Computed values

formula; symmetry; system; theory; cutoff frequency for 50% of the phonon heat transport [1/cm]; cutoff frequency for 90% of the phonon heat transport [1/cm]
AgLa3GeS7; P6_3, no. 173; temp. 600 K; r2SCAN meta-GGA; 43; 87
Ba3ZnNb2O9; P-3m1; at 300 K; r2SCAN meta-GGA; 73; 301
La4N2Te3; C2/m, no. 12; temp. 300 K; r2SCAN+rVV10; 46; 265
WGdO4Cl; C2/m, no. 12; temp. 300 K; r2SCAN meta-GGA; 38; 195
Lu2CaO4; Cmcm, no. 63; temp. 300 K; r2SCAN meta-GGA; 70; 209
MoO3; P63; at 600 K; r2SCAN meta-GGA; 77; 241
ZnMg6CaO8; P4/mmm, no. 123; temp. 600 K; r2SCAN meta-GGA; 69; 327
FeCuAg2O4; P2/m, no. 10; temp. 300 K; r2SCAN+U; 69; 205
ruarsite (RuAsS); P21/c; at 300 K; r2SCAN meta-GGA; 94; 166
TaZnO3F; P-1, no. 2; temp. 300 K; r2SCAN meta-GGA; 51; 321
barium tetragermanate; P321, no. 150; temp. 600 K; r2SCAN meta-GGA; 59; 304
V8ZnMg3O16; C2, no. 5; temp. 300 K; r2SCAN+U; 75; 132
half-Heusler SnPdHf; F-43m, no. 216; temp. 300 K; r2SCAN meta-GGA; 63; 135
terbium orthovanadate; I4_1/amd, no. 141; temp. 300 K; r2SCAN meta-GGA; 64; 163
ordered Mg0.2Cd0.8Se; I-4, no. 82; temp. 300 K; r2SCAN+rVV10; 22; 47
IrCaSr2O6; P2_1/c, no. 14; temp. 300 K; r2SCAN meta-GGA; 55; 129
AgGaSnS4; I-4; at 600 K; r2SCAN+rVV10; 28; 79
CrSeS; P63mc; at 300 K; r2SCAN+rVV10; 72; 126
Al2GaAs3; Cc, no. 9; temp. 600 K; r2SCAN meta-GGA; 50; 119
dimolybdenum trioxide; R-3c, no. 167; temp. 600 K; r2SCAN+U; 73; 188
Sn2Nb; Fddd, no. 70; temp. 300 K; r2SCAN meta-GGA; 34; 176
RuP2O7; P-1, no. 2; temp. 300 K; r2SCAN meta-GGA; 65; 180
Zn3Ca3Te2O12; Ia-3d, no. 230; temp. 600 K; r2SCAN meta-GGA; 46; 113
Cs2ZrCl6; Fm-3m; at 300 K; r2SCAN+rVV10; 26; 76